Crystal & Space group & Functional & Result \\
\hline
Pb$_{3}$HgTe$_{4}$ & P4/mmm & GFN1-xTB (tight binding) & unit-cell volume (8 atoms) 236.7 Å³ \\
ScAl$_{3}$O$_{6}$ & R3 & DFT (PBEsol) & unit-cell volume (hexagonal axes) 277.3 Å³; number of formula units Z 3 \\
Mg3Pt2Ga & Fd-3m & DFT (r2SCAN) & unit-cell volume 1660 Å³; number of atoms in the cell 96 \\
SrPdP$_{6}$ & C2/m & AM05 & unit-cell volume 335.7 Å³; number of formula units Z 2 \\
NbRuSi$_{2}$ & Pnma & DFT (r2SCAN) & unit-cell volume (Z = 12) 685.4 Å³ \\
Pu$_{2}$ZnGa$_{3}$ & R$\bar{3}$m & DFT (r2SCAN) & unit-cell volume (hexagonal axes) 347.5 Å³; number of formula units Z 3 \\
fcc scandium & - & DFT (r2SCAN) & unit-cell volume 102.1 Å³; number of atoms in the cell 4 \\
Sr$_{3}$MgO$_{4}$ & Pm$\bar{3}$m & hybrid DFT (HSE06) & unit-cell volume (Z = 1) 125.5 Å³; volume per atom 15.69 Å³ \\
LuRhO$_{3}$ perovskite & - & DFT (r2SCAN) & unit-cell volume 222.6 Å³; number of atoms in the cell 20 \\
CaMgPb$_{2}$ & Fm$\bar{3}$m & DFT (r2SCAN) & unit-cell volume (16 atoms) 442.1 Å³; volume per atom 27.63 Å³ \\
Y2Mn2O7 & Fd-3m & r2SCAN+U & unit-cell volume (88 atoms) 974.2 Å³ \\
RbFeCl4 & Cmcm & r2SCAN+U & unit-cell volume (24 atoms) 673.0 Å³ \\